rhombohedral V3AlBi (No. 160) by r²SCAN+rVV10 => volume of the conventional unit cell (hexagonal axes) 2220 Å³, number of atoms in the cell 120
BiGe4Te5 (Immm) by DFT-r2SCAN => unit cell volume 561.4 Å³, number of formula units Z 2
cubic ErCu4Au (No. 216) by DFT-r2SCAN => cell volume V (24 atoms) 346.3 Å³, volume per atom 14.43 Å³
monoclinic Cr2V5O8 (No. 12) by r²SCAN+U => volume of the unit cell 311.1 Å³, number of atoms in the cell 30
tetragonal Mo2RhNi (No. 139) by DFT-r2SCAN => unit cell volume 110.0 Å³, number of atoms in the cell 8, volume per atom 13.74 Å³
BAl3N4 (Cm) by DFT-PBEsol => cell volume (16 atoms) 148.9 Å³
monoclinic TiTa2Nb2 (No. 12) by PET-OMat-S (machine-learned potential) => volume of the conventional unit cell 180.7 Å³, number of formula units Z 2, volume per atom 18.07 Å³
K2Cu3Ge5O14 (P-1) by DFT-r2SCAN => unit-cell volume (Z = 1) 325.9 Å³
monoclinic C8H16Br2S2Se (No. 15) by r²SCAN+rVV10 => volume of the conventional unit cell 1253 Å³, number of atoms in the cell 116
rhombohedral Ge5SSe2Te2 (No. 160) by vdW-DF2 => unit cell volume (hexagonal axes) 892.2 Å³, number of formula units Z 3, volume per atom 29.74 Å³
hexagonal Ba2CuAgSb2 (No. 187) by DFT-HSE06 => volume of the unit cell 184.9 Å³, number of formula units Z 1
cubic YAl2 (No. 227) by WC => unit-cell volume 476.8 Å³, number of atoms in the cell 24, volume per atom 19.87 Å³
tetragonal LaNiBi2 (No. 129) by rMS-RPBEl => unit-cell volume (8 atoms) 208.1 Å³
monoclinic C18H8N4Se2 (No. 12) by rVV10 => conventional cell volume (Z = 2) 677.4 Å³
cubic NbIrSi (No. 216) by PET-MAD-S 1.6 (machine-learned potential) => conventional cell volume 209.3 Å³, number of atoms in the cell 12, volume per atom 17.44 Å³
α-BaZn2As2 (Pnma) by DFT-r2SCAN => unit cell volume 463.2 Å³, number of atoms in the cell 20